{"compound": "tetragonal BaAuNiAs2", "space_group": "I-4m2, no. 119", "method": "SevenNet-0 (machine-learned potential)", "remark": "doubtful: it relaxed to a cell whose proportions differ from the given one's by over 8%", "unit-cell volume [Å³]": 225.1, "number of atoms in the cell": 10, "volume per atom [Å³]": 22.51}
{"compound": "trigonal PbSiCSn", "space_group": "P3m1, no. 156", "method": "PBE", "cell volume (8 atoms) [Å³]": 160.4, "volume per atom [Å³]": 20.05}
{"compound": "monoclinic NiRh2Zn", "space_group": "Cm, no. 8", "method": "r2SCAN", "unit cell volume [Å³]": 102.6, "number of formula units Z": 2}
{"compound": "SnHg4Se4Te", "space_group": "I-4m2", "method": "PBEsol", "cell volume V [Å³]": 630.5, "number of formula units Z": 2}
{"compound": "TaMoRu3Co3", "space_group": "P4mm", "method": "rSCAN", "conventional cell volume (Z = 1) [Å³]": 103.3}
{"compound": "Ir2OsTe8", "space_group": "P-1", "method": "r2SCAN+rVV10", "unit cell volume (11 atoms) [Å³]": 268.5}
{"compound": "tetragonal CaZn2MnF8", "space_group": "I-4, no. 82", "method": "r2SCAN+U", "unit cell volume [Å³]": 289.2, "number of atoms in the cell": 24}
{"compound": "monoclinic Tl2WCl8", "space_group": "C2/m, no. 12", "method": "r2SCAN+rVV10", "cell volume V [Å³]": 673.9, "number of atoms in the cell": 22}
{"compound": "tetragonal Hf3Sc3Ru4Ir2", "space_group": "P4/mmm, no. 123", "method": "HSEsol", "unit cell volume (Z = 1) [Å³]": 194.7}
{"compound": "trigonal AgMgIrF6", "space_group": "P-31c, no. 163", "method": "r2SCAN", "volume of the conventional unit cell [Å³]": 254.2, "number of formula units Z": 2}
{"compound": "tetragonal Tl2SeBr6", "space_group": "I4/m, no. 87", "method": "HSE06", "unit cell volume [Å³]": 594.9, "number of atoms in the cell": 18}
{"compound": "B2AsSb", "space_group": "R3m", "method": "PBE", "volume of the unit cell (hexagonal axes, Z = 3) [Å³]": 194.5, "volume per atom [Å³]": 16.21}